When MnO3Sc in P63cm, No. 185 is calculated with r2SCAN+U, the upper limit of the phonon spectrum is 763 cm-1, the mean phonon frequency is 376 cm-1, the Debye temperature from the mean phonon frequency is 721 K, the widest phononic band gap is 0 cm-1, the zero-point vibrational energy (ZPVE) is 69.9 meV/atom and the isochoric specific heat capacity (298 K) is 0.634 kJ/(kg K). We ran DFT-r2SCAN on α-lead dioxide in Pbcn, No. 60 (remark: may be too low, without LO-TO splitting) and found that its upper limit of the phonon spectrum is 625 cm-1. When NiO6Pt2 in P-31m, No. 162 is calculated with r2SCAN+U (remark: may be too low, without LO-TO splitting), the upper limit of the phonon spectrum is 653 cm-1. When potassium tetraamidozincate in P-1, No. 2 is calculated with DFT-r2SCAN, the upper limit of the phonon spectrum is 3477 cm-1, the mean phonon frequency is 991 cm-1, the Debye temperature from the mean phonon frequency is 1902 K, the widest phononic band gap is 1798 cm-1, the zero-point vibrational energy (ZPVE) is 184.3 meV/atom and the isochoric specific heat capacity (298 K) is 1.04 kJ/(kg K). We ran DFT-r2SCAN on HLa2NTe in I-4m2, No. 119 and found that its upper limit of the phonon spectrum is 1037 cm-1, its highest zone-center longitudinal optical phonon frequency is 1029 cm-1, its mean phonon frequency is 333 cm-1, its Debye temperature from the mean phonon frequency is 640 K, its widest phononic band gap is 331 cm-1 and its zero-point vibrational energy (ZPVE) is 62.0 meV/atom. When La3Pt4Zn4 in Immm, No. 71 is calculated with DFT-r2SCAN, the upper limit of the phonon spectrum is 198 cm-1, the mean phonon frequency is 106 cm-1, the Debye temperature from the mean phonon frequency is 204 K, the widest phononic band gap is 0 cm-1, the zero-point vibrational energy (ZPVE) is 19.8 meV/atom and the isochoric specific heat capacity (298 K) is 0.183 kJ/(kg K). We ran DFT-r2SCAN on MnS14Si2Y6 in P3, No. 143 and found that its upper limit of the phonon spectrum is 578 cm-1, its highest zone-center longitudinal optical phonon frequency is 575 cm-1, its mean phonon frequency is 227 cm-1, its Debye temperature from the mean phonon frequency is 436 K, its widest phononic band gap is 95 cm-1 and its zero-point vibrational energy (ZPVE) is 42.2 meV/atom. We ran r2SCAN+rVV10 on BaH2O4Sn2 in P21/m, No. 11 and found that its upper limit of the phonon spectrum is 3668 cm-1, its highest zone-center longitudinal optical phonon frequency is 3668 cm-1, its mean phonon frequency is 569 cm-1, its Debye temperature from the mean phonon frequency is 1092 K, its widest phononic band gap is 2245 cm-1 and its zero-point vibrational energy (ZPVE) is 105.9 meV/atom. When Mn2TiSe4 in Cm is calculated with DFT-r2SCAN (remark: may be too low, without LO-TO splitting), the upper limit of the phonon spectrum is 289 cm-1. When PdSrZn in Pnma, No. 62 is calculated with DFT-r2SCAN, the upper limit of the phonon spectrum is 167 cm-1, the mean phonon frequency is 106 cm-1, the Debye temperature from the mean phonon frequency is 203 K, the widest phononic band gap is 0 cm-1, the zero-point vibrational energy (ZPVE) is 19.7 meV/atom and the isochoric specific heat capacity (298 K) is 0.282 kJ/(kg K). When matlockite-type strontium fluorochloride is calculated with DFT-r2SCAN, the upper limit of the phonon spectrum is 377 cm-1, the highest zone-center longitudinal optical phonon frequency is 376 cm-1, the mean phonon frequency is 181 cm-1, the Debye temperature from the mean phonon frequency is 347 K, the widest phononic band gap is 0 cm-1 and the zero-point vibrational energy (ZPVE) is 33.6 meV/atom. When MgPrPt in P-62m, No. 189 is calculated with DFT-r2SCAN, the upper limit of the phonon spectrum is 277 cm-1, the mean phonon frequency is 129 cm-1, the Debye temperature from the mean phonon frequency is 248 K, the widest phononic band gap is 78 cm-1, the zero-point vibrational energy (ZPVE) is 24.1 meV/atom and the isochoric specific heat capacity (298 K) is 0.199 kJ/(kg K).